Zr6As2S (C2/m, #12)
functional: r²SCAN
calculated band gap: 0.00 eV

Cu5Ti5Ta4VO25 (P21, #4)
functional: r²SCAN
magnetic moment: 0.00 μB/atom

Ir(001) on GeO2(100) (rutile structure)
functional: r²SCAN+rVV10 with HSE06 band edges
electron barrier: 0.67 eV

lithium bismuth palladium oxide (LiBiPd2O4) (P4/nmm, #129)
functional: r²SCAN
isochoric specific heat at 298 K: 0.312 J/(g K)

C14H10N4S2 (P21/c, #14)
functional: r²SCAN+rVV10
energy above hull: 264 meV/atom
cohesive energy: 5.14 eV/atom
density: 1.60 g/cm³

CuSn2SeS3 (R-3m, #166)
functional: r²SCAN
interband ε2 (3 eV): 6.2
interband ε2 (5 eV): 12

lanthanum gold germanide (La5AuGe2) (I4/mcm, #140)
functional: r²SCAN
mean field temperature: 32 K
Curie Weiss temperature: 28 K

CuFe2IO6 (R3, #146)
functional: r²SCAN
remark: not the ground state; doubtful
hole mass (harmonic mean over directions): 3.405 m_e

HfTa2C3 (P-3m1)
functional: r²SCAN
formation energy: -0.85 eV/atom

BaAg2SiSe4 (I-42m, #121)
functional: r²SCAN + SOC
remark: The undoped crystal's own electrons and holes change the coefficient by 10 μV/K or more up to 10¹⁸ per cm³ at 900 K, and the second set's often at heavier doping and lower temperature too. Those values hang on the gap, and on giving electrons and holes the same relaxation time. r2SCAN usually makes a gap too narrow. HSE06 gives these bands a gap of 1.21 eV
undoped Seebeck coefficient with scattering by density of states (600 K): -528 μV/K
undoped Seebeck coefficient with scattering by density of states (900 K): -375 μV/K

Mg2Hg2ZnTe5 (I-4m2), +2% biaxial strain in the (001) plane, other dimensions held
functional: r²SCAN
mean distance to the nearest neighbour: 2.810 Å
shortest distance from Te to its first shell of neighbours: 2.737 Å
longest distance from Te to its first shell of neighbours: 2.878 Å

RbNi2F6 (Fd-3m)
functional: r²SCAN+U
bulk modulus: 64 GPa